* Ca2H12Na2Rh3 in Fmmm: DFT-r2SCAN unit-cell volume (Z = 4) 730.4 Å³